Calculated properties

Al4 Mn3 O12 Y1 (Im$\bar{3}$) by r2SCAN+U -> quadrupole asymmetry parameter for aluminum 0.00, magnitude of C$_Q$(Al) 0.396 MHz, highest zero-field quadrupole resonance frequency of the Al nuclei 0.119 MHz, V$_{zz}$ at the O nucleus -3.99 ×10²¹ V/m², quadrupole asymmetry parameter for oxygen 0.54, magnitude of C$_Q$(O) 2.47 MHz
ordered Ba$_{0.25}$Sr$_{0.75}$I$_2$ (R$\bar{3}$m) by r2SCAN+rVV10 -> magnitude of C$_Q$(Sr) 13.0 MHz, highest zero-field quadrupole resonance frequency of the Sr nuclei 2.15 MHz
LaAlSeS (Pm), +0.8% biaxial strain in the (001) plane by rSCAN -> calculated E$_{gap}$ 0.6 eV
Sr3TeS2 (Immm), F on S's site, in the growth that favours it most by r2SCAN+rVV10 with HSE06 band edges -> defect formation energy E^f for a mid-gap Fermi level -0.15 eV
K3V3O8 (P-3m1) by r2SCAN+U and HSE06 -> frequency of the highest polar LO mode 1011 cm⁻¹
In1 Sn1 (P4/mmm), at 4 GPa by PBEsol+D3(BJ)-ATM -> calculated E$_{gap}$ 0.0 eV; vs measured: In1 Sn1 (phase not stated) at ambient pressure: band gap 0 eV (a metal, no gap)
ordered Ga$_{0.25}$Al$_{0.75}$As (Pmm2) by DFT-HSE06 -> calculated largest spacing between adjacent energy levels near the Fermi level 2.086 eV, calculated highest occupied to lowest unoccupied eigenvalue gap 2.086 eV; vs measured: Ga0.25Al0.75As (alloy, F-43m): band gap 2.0 eV (300 K, indirect, Schottky barrier photoresponse)
Co1 Cu7 (Fm$\bar{3}$m) by PBEsol+SOC (remark: not the ground state) -> electronic DOS in a window of about ±0.2 eV centered on the Fermi energy 0.648 states/eV per atom, maximum local spin moment 0.982 Bohr magnetons, max. abs. orbital moment on a single atom 0.100 Bohr magnetons
Ir1 K1 P1 (Cmce) by r2SCAN+rVV10 -> V/N 25 Å^3/atom
PbGeSe2 (Cm) by rev-vdW-DF2 -> G$_{VRH}$ 15.27 GPa, VRH Young's modulus 38.52 GPa, enthalpy of mixing ΔH$_{mix}$ from the R$\bar{3}$m end members GeSe and PbSe 35.63 meV atom⁻¹, ν$_H$ 0.261
Mg$_{0.5}$Sc$_{0.5}$B$_2$ (P6/mmm), random substitutional alloy by DFT-r2SCAN -> enthalpy of formation -0.5 eV/atom
theta-aluminum oxide, hydrogen–vacancy complex (H$_{\mathrm{i}}$–V$_{\mathrm{Al}}$) by DFT-HSE06 (remark: v_Al–H_i(-4) may not be converged) -> (−2/−4) charge transition level above the VBM 6.30 eV, (−2/−4) charge transition level below the CBM 0.27 eV
Au1 Ba12 Pd5 (C2/m), (001) facet, 3 Ba termination above 3 Pd by r2SCAN+rVV10 -> WF 2.5 eV
Br8 Pu1 Sr2 Tl1 (P2/m) by r2SCAN+U -> mean Bader basin volume V$_{Bader}$ of Tl 33.1 Å³, mean Bader basin volume V$_{Bader}$ of Sr 20.4 Å³, mean Bader basin volume V$_{Bader}$ of Pu 21.8 Å³, mean Bader basin volume V$_{Bader}$ of Br 44.0 Å³
LiTiF5 (C2/c) by DFT-r2SCAN -> enthalpy of formation -3.5 eV/atom
CrOF3 (P41), neutral O vacancy, 40-atom cell by DFT-r2SCAN -> calculated largest spacing between adjacent energy levels near the Fermi level 0.929 eV, calculated highest occupied to lowest unoccupied eigenvalue gap 0.929 eV
Sr2Au3Ga4Sb (P-4m2) by DFT-r2SCAN -> free-carrier plasma energy without interband screening 4.28 eV, lowest of the three principal unscreened plasma energies 2.65 eV, lowest plasmon frequency 12.41 eV, plasmonic FOM (−Re ε/Im ε) at 633 nm 0.34, solar absorptance α$_s$ (opaque) 36 %, daylight transmission at 10 nm thickness 28 %
Ag2 Pd9 V1 (P4/mmm) by DFT-r2SCAN -> net magnetization 0.0 Bohr magnetons per atom
Ag3SbF12 (P-1), (001) surface, ending in F over F and F, from the bulk band edges by DFT-r2SCAN -> surface IP 8.8 eV
ZrPdIn2 (P4/mmm) by DFT-r2SCAN -> shortest Pd–In bond length 2.82 angstrom, shortest Zr–In bond length 3.11 angstrom
Al1 N3 Si1 Sr1 (P2$_1$) by DFT-r2SCAN -> strongest infrared line wavenumber 719 cm⁻¹, IR intensity of the most intense mode 845 km/mol, total infrared intensity 6849 km/mol, frequency of the highest polar LO mode 1047 cm⁻¹
Ba2GeO2S2 (P21/m) by DFT-r2SCAN -> E_above_hull 16 meV atom⁻¹, cohesive energy 5.00 eV/atom, calculated density 4.66 g/cm^3
Cl8 Co2 Cs1 In1 (R$\bar{3}$) by r2SCAN+U+rVV10 -> V/N 26 Å^3/atom
Ag1 B1 Hg2 Se4 (I$\bar{4}$), ε$_{biax}$ = +1.6% in the (001) plane by MACE-MPA-0 (machine-learned potential) -> lowest zone-center optical phonon frequency (negative if imaginary) 23.42 cm⁻¹